First-principles data

Mg₃Pd₂Ag₃ (P6̄2m, #189) was studied in r²SCAN, where its real dielectric function ε1(633 nm) equals -14 and its optical dielectric constant (imaginary part, 633 nm) equals 5.1.
Within r²SCAN, LaCu₅Si₃ (Cmcm, #63) is found to have a real dielectric function ε1(633 nm) of -0.57 and an optical dielectric constant (imaginary part, 633 nm) of 19.